r²SCAN gives strontium ruthenium zinc carbide (SrRu2Zn2C) [P4/mmm] a formation energy from the elements of -0.17 eV per atom. r²SCAN gives La2Cu3Zn5 [Ibam] a formation energy from the elements of -0.28 eV per atom. r2SCAN+rVV10 and r2SCAN gives silver vanadium selenide (Ag3VSe4) [P-43m] a ν of the strongest IR band of 306 1/cm, an IR intensity of the most intense mode of 218 km/mol, a total infrared intensity of 286 km/mol and an ω_LO,max of 310 1/cm. HSE06 + spin-orbit coupling predicts that electrons in ZnZrF6 [Fm-3m] (remark: The electrons are so heavy that they may hop rather than move in bands, which the calculation assumes) has a maximum power factor divided by relaxation time at 300 K of 7.0 ×10¹⁰ W/(m K² s), a maximum power factor divided by relaxation time at 600 K of 5.7 ×10¹⁰ W/(m K² s) and a maximum power factor divided by relaxation time at 900 K of 5.1 ×10¹⁰ W/(m K² s). r2SCAN+rVV10 predicts that magnesium mercury arsenide (Mg11HgAs8) [I41] has a formation energy from the elements of -0.68 eV per atom. r2SCAN+rVV10 gives PtSbTe4 [P2/m] a Fermi-level density of states of 0.38 per eV per atom. r2SCAN+D3(BJ)-ATM gives Ca2LaNbO6 [C2/m] a formation energy from the elements of -3.29 eV per atom. the study of a defect (r2SCAN+rVV10, against HSE06's band edges) gives the hydrogen interstitial (H_i) in magnesium cadmium telluride (MgCd3Te4) [P-43m] a defect formation energy at mid-gap under the most favorable growth conditions of 2.07 eV. r2SCAN+U+rVV10 predicts that zinc manganese tin oxide (Zn2MnSnO6) [P1] has a mass per unit volume of 6.12 g/cm³ and an energy relative to competing phases of 52 meV per atom. r²SCAN gives LaNiAsN [P4/nmm] an EFG tensor eigenvalue V_zz for La of -6.85 ×10²¹ V/m², a (V_xx − V_yy)/V_zz at the La site of 0.00, an absolute value of the nuclear quadrupole coupling constant of lanthanum of 34.1 MHz, a highest zero-field quadrupole resonance frequency of the La nuclei of 7.31 MHz, an EFG tensor eigenvalue V_zz for Ni of 0.77 ×10²¹ V/m² and a (V_xx − V_yy)/V_zz at the Ni site of 0.00. HSE predicts that samarium iron garnet (Sm3Fe5O12) (remark: 4f moments left out) has a largest sphere-integrated Fe moment magnitude of 4.03 μ_B. r²SCAN gives titanium chromium phosphide (TiCrP) [Pnma] an average Bader volume of Ti of 10.2 Å^3, an average Bader volume of Cr of 11.4 Å^3 and an average Bader volume of P of 18.5 Å^3.